Task: estimate the r2SCAN and r2SCAN+rVV10 result for Ge2SiSe6 [C2/c].
Answer: static k value 9.7

Q: What does GGA-PBEsol give for IrSr2 [Fm-3m]?
A: The reflectivity R(λ = 589 nm) is 35.81 %, the n(589 nm) is 2.268, the imaginary refractive index (589 nm) is 1.858, the n(193 nm) is 1.222 and the imaginary refractive index (193 nm) is 1.932.

Q: What does r2SCAN with HSE06 band edges give for a fluorine-on-oxygen substitution in barium zinc niobate [P-3m1] (site 6i at 0.17 0.83 0.68, in the growth that favours it most) (remark: further charges may be stable)?
A: The formation energy at the VBM for charge state +1 is -2.75 eV.

Q: What does r2SCAN+rVV10 give for Sn3InSe4 [P4/mmm]?
A: The imaginary part of the interband dielectric function at 0.5 eV is 9.5, the imaginary part of the interband dielectric function at 0.75 eV is 23, the imaginary part of the interband dielectric function at 1 eV is 26, the imaginary part of the interband dielectric function at 1.25 eV is 23, the imaginary part of the interband dielectric function at 1.5 eV is 26 and the imaginary part of the interband dielectric function at 2 eV is 27.

Task: estimate the PET-OMAD-S (machine-learned potential) result for InScSe3 [P21/m].
Answer: lowest q = 0 optical phonon frequency ν_opt (minus sign if imaginary) 31.70 cm^-1

Q: What does r²SCAN give for Y2La2Ge2O [I4/mmm]?
A: The shear modulus is 45.5 GPa, the elastic modulus (E) is 114 GPa, the transverse contraction ratio is 0.25, the density is 5.97 g cm⁻³, the bulk modulus is 75.4 GPa and the universal anisotropy factor AU is 0.47.

Task: estimate the GGA-PBEsol result for PbCdSSe [P3m1].
Answer: CBM effective mass 0.25 m_e

Task: estimate the HSE06 + SOC result for the Al0.375Ga0.625As0.375Sb0.625/Al0.9375Ga0.0625As0.8125Sb0.1875 interface on a (001) InP substrate.
Answer: CBO (second layer relative to the first layer) -0.217 eV, VBO (first layer relative to the second layer) 0.594 eV, computed energy gap of the first layer 1.163 eV and computed energy gap of the second layer 1.539 eV